First-principles data

calcium magnesium oxide Ca2MgO3 [P-3m1] / rigid-ion Morse (force field) / minimum optical phonon frequency ω_min at the Γ point (imaginary modes negative): 158.8 cm^-1
strontium disulfide [I4/mcm], external pressure of 1.5 GPa / r²SCAN / minimum optical phonon frequency ω_min at the Γ point (imaginary modes negative): 84.93 cm^-1 / lattice thermal conductivity (κ_xx + κ_yy + κ_zz)/3 at room temperature: 5.740 W/m-K / basal-plane (⊥ c) lattice thermal conductivity at room temperature: 5.851 W/m-K / lattice thermal conductivity κ_L along c at room temperature: 5.519 W/m-K / average lattice thermal conductivity of the isotopically pure crystal at room temperature: 5.783 W/m-K
Ga2InAsSb2 [Imm2], under uniaxial strain of +4.5% in the [001] direction, other dimensions fixed / PBEsol / minimum optical phonon frequency ω_min at the Γ point (imaginary modes negative): 45.14 cm^-1
hafnium tin selenide Hf2SnSe6 [R-3] / rVV10 / minimum optical phonon frequency ω_min at the Γ point (imaginary modes negative): 38.40 cm^-1
gold gallium iodide AuGaI4 [I-4] / r²SCAN / minimum optical phonon frequency ω_min at the Γ point (imaginary modes negative): 17.09 cm^-1
Au2AsPO8 [C2], under uniaxial strain of +3.6% in the [010] direction, other dimensions fixed / r²SCAN / minimum optical phonon frequency ω_min at the Γ point (imaginary modes negative): 89.59 cm^-1 / average ε_∞: 3.864 / long-wavelength index of refraction (isotropic average): 1.966
Ru6HfGe4 [P-6m2] / PET-OMat-S (machine-learned potential) / minimum optical phonon frequency ω_min at the Γ point (imaginary modes negative): 49.59 cm^-1
ordered Sn0.125Ge0.125Si0.75 [Pm], +0.75% [100]/[001] shear strain / PBEsol / minimum optical phonon frequency ω_min at the Γ point (imaginary modes negative): 43.34 cm^-1
ordered Ti1.5Hf1.5V [Immm] / MACE-MPA-0 (machine-learned potential) / minimum optical phonon frequency ω_min at the Γ point (imaginary modes negative): -45.93 cm^-1
wurtzite-kesterite copper zinc silicon sulfide, (001) in-plane biaxial strain of -0.75% / r²SCAN / minimum optical phonon frequency ω_min at the Γ point (imaginary modes negative): 68.90 cm^-1 / average ε_∞: 6.742 / long-wavelength index of refraction (isotropic average): 2.597
intermetallic Al3Ni2 [Cmmm] / r²SCAN / minimum optical phonon frequency ω_min at the Γ point (imaginary modes negative): 137.2 cm^-1
intermetallic ScIrCoGa [F-43m] / r²SCAN / minimum optical phonon frequency ω_min at the Γ point (imaginary modes negative): 176.8 cm^-1
BaSe2S [P-421m], under uniaxial strain of -3% in the [100] direction, other dimensions fixed / HISS / minimum optical phonon frequency ω_min at the Γ point (imaginary modes negative): 68.98 cm^-1
SrBi2S4 [R-3m] / LDA / minimum optical phonon frequency ω_min at the Γ point (imaginary modes negative): 36.85 cm^-1
mercury selenide [R3m] / PBEsol / minimum optical phonon frequency ω_min at the Γ point (imaginary modes negative): 20.44 cm^-1 / lattice thermal conductivity (κ_xx + κ_yy + κ_zz)/3 at room temperature: 1.042 W/m-K / basal-plane (⊥ c) lattice thermal conductivity at room temperature: 0.972 W/m-K / lattice thermal conductivity κ_L along c at room temperature: 1.180 W/m-K / average lattice thermal conductivity of the isotopically pure crystal at room temperature: 1.044 W/m-K; vs experimental value: HgSe (F-43m): thermal conductivity = 1 W/(m K) (300 K)
germanium ditelluride [P63mc] / rVV10 / minimum optical phonon frequency ω_min at the Γ point (imaginary modes negative): -32.84 cm^-1